DFT results

1. GdSb2 in Cmce: r²SCAN+rVV10 stiffness coefficient c<sub>11</sub> 155 GPa, stiffness coefficient c<sub>12</sub> 20.3 GPa, stiffness coefficient c<sub>13</sub> 34.3 GPa, stiffness coefficient c<sub>22</sub> 165 GPa, stiffness coefficient c<sub>23</sub> 36.0 GPa, stiffness coefficient c<sub>33</sub> 91.0 GPa